{"formula": "BaCuScSe₃", "sg": "P2₁/m", "xc": "r²SCAN+rVV10", "energy above the hull (EAH) [meV per atom]": 27, "cohesive energy per atom [eV atom⁻¹]": 4.84, "density [g cm⁻³]": 5.41}
{"formula": "SrCu2(TeO3)2Cl2", "sg": "P21", "xc": "r²SCAN+U", "energy above the hull (EAH) [meV per atom]": 0.0, "density [g cm⁻³]": 4.87, "ΔHf (incl. SOC) [eV atom⁻¹]": -1.473}
{"formula": "La₂SeF₄", "sg": "P4₂/mnm", "xc": "r2SCAN", "energy above the hull (EAH) [meV per atom]": 43, "cohesive energy per atom [eV atom⁻¹]": 5.97, "density [g cm⁻³]": 6.16}
{"formula": "CsZnI₃", "sg": "Cmc2₁", "xc": "r²SCAN+rVV10", "energy above the hull (EAH) [meV per atom]": 2, "cohesive energy per atom [eV atom⁻¹]": 2.52, "density [g cm⁻³]": 4.61, "ΔHf (incl. SOC) [eV atom⁻¹]": -1.138}
{"formula": "Rb₃Ac(BO₃)₂", "sg": "P-3m1", "xc": "r2SCAN", "energy above the hull (EAH) [meV per atom]": 0.0, "cohesive energy per atom [eV atom⁻¹]": 5.54, "density [g cm⁻³]": 4.68, "ΔHf (incl. SOC) [eV atom⁻¹]": -2.611}
{"formula": "Rb₃Co₂H₉", "sg": "P6₃/mmc", "xc": "r2SCAN", "energy above the hull (EAH) [meV per atom]": 0.0, "cohesive energy per atom [eV atom⁻¹]": 2.57, "density [g cm⁻³]": 3.06}
{"formula": "GdSb2O4I", "sg": "P4/mmm", "xc": "r2SCAN", "energy above the hull (EAH) [meV per atom]": 26, "cohesive energy per atom [eV atom⁻¹]": 4.73, "density [g cm⁻³]": 6.96, "ΔHf (incl. SOC) [eV atom⁻¹]": -1.996}
{"formula": "BeSnN₂", "sg": "Pna2₁", "xc": "r2SCAN", "energy above the hull (EAH) [meV per atom]": 57, "cohesive energy per atom [eV atom⁻¹]": 4.62, "density [g cm⁻³]": 5.91, "ΔHf (incl. SOC) [eV atom⁻¹]": -0.453}
{"formula": "LiTlZrF6", "sg": "P-31c", "xc": "r2SCAN", "energy above the hull (EAH) [meV per atom]": 44, "cohesive energy per atom [eV atom⁻¹]": 5.01, "density [g cm⁻³]": 4.51, "ΔHf (incl. SOC) [eV atom⁻¹]": -3.360}
{"formula": "Rb2K2HgAs2", "sg": "R-3m", "xc": "r²SCAN+rVV10", "energy above the hull (EAH) [meV per atom]": 4, "cohesive energy per atom [eV atom⁻¹]": 2.02, "density [g cm⁻³]": 3.62, "ΔHf (incl. SOC) [eV atom⁻¹]": -0.550}
{"formula": "RbCeScCl₆", "sg": "C2/c", "xc": "r²SCAN+U", "energy above the hull (EAH) [meV per atom]": 42, "density [g cm⁻³]": 2.63}
{"formula": "CsGdS₂", "sg": "P6₃/mmc", "xc": "r²SCAN+rVV10", "energy above the hull (EAH) [meV per atom]": 0.0, "cohesive energy per atom [eV atom⁻¹]": 4.95, "density [g cm⁻³]": 5.03}